DFT results

## AgGaSTe (space group Cc)
MACE-MPA-0 (machine-learned potential) results
unit cell volume (16 atoms): 426.5 Å³

## GeBi2Se4 (space group R-3m)
GFN1-xTB (tight binding) results
unit cell volume (hexagonal axes): 500.9 Å³
number of atoms in the cell: 21

## Ru3PdIn4 (space group Im-3m)
r2SCAN+rVV10 results
unit cell volume: 262.4 Å³
number of formula units Z: 2

## cubic perovskite SrSnO3
PET-OMat-S (machine-learned potential) results
unit cell volume: 69.54 Å³
number of formula units Z: 1
volume per atom: 13.91 Å³

## Gd2PtTl (space group P4/mmm)
r2SCAN meta-GGA results
unit cell volume (Z = 4): 406.1 Å³

## TiTaCo2Si2 (space group Amm2)
DFT (PBEsol) results
unit cell volume (12 atoms): 153.8 Å³

## cubic LaTiO3
DFT (PBEsol) results
unit cell volume: 59.64 Å³
number of formula units Z: 1

## Tl2Cu2SnS4 (space group Ibam)
r2SCAN meta-GGA results
unit cell volume (36 atoms): 828.4 Å³

## S (space group C2/c)
rev-vdW-DF2 results
unit cell volume (8 atoms): 195.3 Å³

## CH5NO2 (space group Pc)
r2SCAN+D3(BJ)-ATM results
unit cell volume (18 atoms): 153.1 Å³

## Sc2CoSiGe (space group C2/m)
vdW-DF3-opt2 results
unit cell volume (Z = 4): 323.4 Å³
volume per atom: 16.17 Å³

## Al3VO4Cl4 (space group Fmm2)
r2SCAN+D3(BJ) results
unit cell volume (Z = 4): 726.7 Å³
volume per atom: 15.14 Å³

## YRh5 (space group P6/mmm)
SevenNet-0 (machine-learned potential) results
unit cell volume: 103.4 Å³
number of atoms in the cell: 6
volume per atom: 17.24 Å³

## La2NiCoO6 (space group R-3)
r2SCAN meta-GGA results
unit cell volume (hexagonal axes, Z = 3): 340.5 Å³

## coesite (SiO2) (space group C2/c)
r2SCAN meta-GGA results
unit cell volume: 550.7 Å³
number of atoms in the cell: 48

## Pb5ZnS5Te (space group Cm)
DFT (PBEsol) results
unit cell volume (Z = 2): 637.1 Å³